Computed values

r2SCAN+rVV10 run on C₁₂H₁₄F₃NO₄SSn (P1̄) finished: energy of formation = -0.47 eV per atom
r²SCAN run on TaCo2Cu (P4/mmm) finished: interband ε2 (0.5 eV) = 21, interband ε2 (0.75 eV) = 29, interband ε2 (1 eV) = 36, interband ε2 (1.25 eV) = 45, interband ε2 (1.5 eV) = 42, interband ε2 (2 eV) = 36
r²SCAN run on Ge2 La6 S14 Zn1 (P3) finished: static permittivity = 20.9
r²SCAN run on Bi1 Pt2 Sn1, (001) thin film, ~15 Å slab cut parallel to {10-10} of the hexagonal parent structure, with As occupying the outermost Bi sites finished: work function = 5.15 eV
r²SCAN run on Cs2RbKCd4Sb4 (C2/m), at 2 GPa finished: lattice constant a = 22.80 Å, lattice constant b = 4.803 Å, lattice constant c = 8.306 Å, density = 5.202 g/cm³, mean distance to the nearest neighbour = 3.112 Å, shortest distance from Cs to its first shell of neighbours = 3.927 Å
N12 run on Cu4 Pd1 Sr1 (P6̄m2) (remark: doubtful: the k-mesh, or the interpolation on it, may be too coarse) finished: density of states within about 0.2 eV of the Fermi level = 0.294 states/eV per atom
r²SCAN run on Hf2 Sc1 Sn2 (P4/mbm) finished: nearest neighbours (Hf–Sn) = 2.90 Å, nearest neighbours (Sc–Sn) = 2.94 Å
r2SCAN shifted to the HSE06 gap run on Ag5 F8 Na1 (C2) finished: refractive index at long wavelengths = 2.35, electronic permittivity = 5.53, refractive index at 589 nm = 2.40, birefringence at long wavelengths = 0.790, birefringence at 589 nm = 2.182, onset of direct absorption at 1 per μm = 1.69 eV
r²SCAN run on Au1 Br1 O2 Sr2 (R3̄m) finished: lowest optical phonon at the zone centre (negative if imaginary) = 55.14 cm⁻¹, mean lattice thermal conductivity at 300 K = 3.854 W/(m K), lattice thermal conductivity across the c axis at 300 K = 4.285 W/(m K), lattice thermal conductivity along the c axis at 300 K = 2.993 W/(m K), mean lattice thermal conductivity at 300 K with a single isotope of each element = 3.879 W/(m K)
r2SCAN + spin-orbit coupling run on Cu3 Sb1 Se4 (I4̄2m) (remark: The undoped crystal's own electrons and holes change the coefficient by 10 μV/K or more up to 10²¹ per cm³ at 300 K, up to 10²¹ at 600 K and up to 10²¹ at 900 K, and the second set's often at heavier doping and lower temperature too. Those values hang on the overlap, and on giving electrons and holes the same relaxation time. r2SCAN can close a real gap. HSE06 gives these bands no gap) finished: undoped conductivity over relaxation time (300 K) = 59 ×10¹⁸ per Ω m s, undoped conductivity over relaxation time (600 K) = 62 ×10¹⁸ per Ω m s, undoped conductivity over relaxation time (900 K) = 67 ×10¹⁸ per Ω m s
r²SCAN run on Ca1 Ga1 La1 O4 (Pnma) finished: specific heat at 300 K = 0.456 J/(g K)
DD-RSH-CAM run on alpha-quartz germania, Ge-site Al finished: zero phonon line (electron capture at charge 0) = 5.04 eV, relaxation energy (electron capture at charge 0) = 1.69 eV, mean phonon energy (electron capture at charge 0) = 70 meV, lower bound on the Huang Rhys factor (electron capture at charge 0) = 24.1, classical barrier to nonradiative capture (electron capture at charge 0) = 1.66 eV, emission peak if radiative (electron capture at charge 0) = 3.35 eV
PBE0 run on monoclinic hafnia (P2₁/c), pair made of Hf-site Ca and O-site N (remark: the host may rearrange around N_O(+3)) finished: binding energy (positive if they attract) (Ca_Hf(-2) + N_O(+3) → Ca_Hf–N_O(+1)) = 2.30 eV
r2SCAN+rVV10 run on amorphous Ge₀.₃₃Te₀.₄₉S₀.₁₈ (remark: a learned potential made the glass; this method failed its lab check; its conductivities tend to be low) finished: Allen-Feldman thermal conductivity (100 K) = 0.123 W/(m K), Allen-Feldman thermal conductivity (150 K) = 0.128 W/(m K), Allen-Feldman thermal conductivity (200 K) = 0.131 W/(m K), Allen-Feldman thermal conductivity (250 K) = 0.132 W/(m K), Allen-Feldman thermal conductivity (400 K) = 0.133 W/(m K), Allen-Feldman thermal conductivity (500 K) = 0.133 W/(m K)
HSE06 run on ZnIn3PTe3Se (P1) finished: density = 5.367 g/cm³, mean distance to the nearest neighbour = 2.572 Å, lattice constant a = 6.088 Å, lattice constant b = 7.384 Å, lattice constant c = 7.417 Å, mean distance from Te to its 3 nearest neighbours = 2.785 Å
r²SCAN run on SrLuCuSe2S (Cmcm) finished: mean electron mass = 0.52 electron masses